Formula	Space group	Theory	Quadrupole coupling size (O) [MHz]	Highest NQR line (O) [MHz]
Na$_{6}$IrO$_{6}$	R-3, no. 148	r2SCAN	5.63	1.68